First-principles data

HfCdCu2Se2Te2 [Fmm2], +1% biaxial strain in the (001) plane
functional: SevenNet-0 (machine-learned potential)
strain energy per atom: 0.620 meV/atom
mean in-plane normal stress in the tension-positive convention: 0.353 GPa

CuCsSe [Cmcm], -1.2% uniaxial strain along [100]
functional: r²SCAN
strain energy per atom: 0.285 meV/atom
applied uniaxial stress (σ > 0 for tension): -0.206 GPa

ordered KLiSe0.5Te0.5 [P4mm], +1.2% uniaxial strain along [110]
functional: GGA-PBEsol
strain energy per atom: 0.423 meV/atom
applied uniaxial stress (σ > 0 for tension): 0.467 GPa

Cu2TeBr6 [R-3], +2.4% uniaxial strain along [1-100]
functional: optPBE-vdW
strain energy per atom: 1.284 meV/atom
applied uniaxial stress (σ > 0 for tension): 0.573 GPa

InGa6P4Sb3 [Cm], +1.5% uniaxial strain along [010], other dimensions held
functional: GGA-PBEsol
strain energy per atom: 1.819 meV/atom
applied uniaxial stress (σ > 0 for tension): 1.728 GPa

n = 3 Ruddlesden–Popper Ti3Sr4O10, -0.8% biaxial strain in the (110) plane
functional: GGA-PBEsol
strain energy per atom: 1.656 meV/atom
mean in-plane normal stress in the tension-positive convention: -2.703 GPa

SnSeTe [P-3m1], -3% biaxial strain in the (0001) plane
functional: LDA
remark: doubtful
strain energy per atom: 2.075 meV/atom

Sn3As2SeS5 [P1], +1% biaxial strain in the (010) plane, other dimensions held
functional: PET-OMAD-S (machine-learned potential)
strain energy per atom: 1.294 meV/atom
mean in-plane normal stress in the tension-positive convention: 0.811 GPa

MgGeP2 [I-42d], +2.4% uniaxial strain along [001]
functional: LDA
strain energy per atom: 1.563 meV/atom
applied uniaxial stress (σ > 0 for tension): 1.029 GPa

barium tetragermanate (BaGe4O9) [P321], -1.6% biaxial strain in the (11-20) plane
functional: r²SCAN+rVV10
strain energy per atom: 3.782 meV/atom
mean in-plane normal stress in the tension-positive convention: -2.883 GPa

Cu2Pd [C2/m], +2.4% uniaxial strain along [100], other dimensions held
functional: MACE-MPA-0 (machine-learned potential)
strain energy per atom: 4.632 meV/atom
applied uniaxial stress (σ > 0 for tension): 4.521 GPa

In2Al4As5Bi [P3m1], -2.25% biaxial strain in the (0001) plane
functional: r²SCAN
strain energy per atom: 12.29 meV/atom
mean in-plane normal stress in the tension-positive convention: -3.451 GPa

LuIrAl [P-62m], -1.2% biaxial strain in the (0001) plane
functional: PET-OMAD-S (machine-learned potential)
strain energy per atom: 1.395 meV/atom
mean in-plane normal stress in the tension-positive convention: -1.265 GPa

WAg4O5 [I4/m], +1% biaxial strain in the (001) plane
functional: r²SCAN
strain energy per atom: 0.702 meV/atom
mean in-plane normal stress in the tension-positive convention: 1.174 GPa

hexagonal diamond Si [P63/mmc], +1.5% shear strain between [11-20] and [0001]
functional: GGA-PBEsol
strain energy per atom: 0.667 meV/atom
shearing stress: 0.712 GPa

Ga2At3 [I41/amd], -1.5% biaxial strain in the (110) plane
functional: SCAN+rVV10
strain energy per atom: 1.281 meV/atom
mean in-plane normal stress in the tension-positive convention: -0.492 GPa

B1 aluminium nitride, +1% biaxial strain in the (001) plane, other dimensions held
functional: GGA-PBEsol
strain energy per atom: 3.030 meV/atom
mean in-plane normal stress in the tension-positive convention: 5.814 GPa

Al5Pt2Ti [I4/mmm], -2.4% uniaxial strain along [100]
functional: EAM (force field)
strain energy per atom: 2.375 meV/atom
applied uniaxial stress (σ > 0 for tension): -1.904 GPa

ordered Hg0.375Mg0.625S0.875Se0.125 [P3m1], +1% biaxial strain in the (0001) plane
functional: SevenNet-l3i5 (machine-learned potential)
strain energy per atom: 1.359 meV/atom
mean in-plane normal stress in the tension-positive convention: 0.863 GPa

InGaS3 [Cmc21], +1.5% biaxial strain in the (010) plane, other dimensions held
functional: r²SCAN+D3(BJ)
strain energy per atom: 4.702 meV/atom
mean in-plane normal stress in the tension-positive convention: 2.176 GPa

Al3B3As4Sb2 [P3m1], -0.75% biaxial strain in the (0001) plane
functional: SG4
strain energy per atom: 1.190 meV/atom
mean in-plane normal stress in the tension-positive convention: -1.259 GPa

Al6NiRhCo4 [Imm2], -1% uniaxial strain along [001]
functional: PET-OMat-S (machine-learned potential)
strain energy per atom: 0.790 meV/atom
applied uniaxial stress (σ > 0 for tension): -2.072 GPa

Tl3ZnAsSe4 [P1], +1% biaxial strain in the (001) plane, other dimensions held
functional: r²SCAN
strain energy per atom: 1.096 meV/atom
mean in-plane normal stress in the tension-positive convention: 0.654 GPa

AlGaInN3 [P3m1], -1% uniaxial strain along [0001]
functional: PET-OMAD-S (machine-learned potential)
strain energy per atom: 1.181 meV/atom
applied uniaxial stress (σ > 0 for tension): -3.042 GPa